Calculated properties

InTi3N2 (P63/mmc, #194) | r2SCAN meta-GGA | ωp,min over all directions 2.61 eV | ħω_p (largest principal component) 2.91 eV | plasma frequency ωp along a 2.91 eV | plasma frequency ωp along b 2.91 eV | ωp,c 2.61 eV | √⟨v_F²⟩ 2.64 10⁵ m/s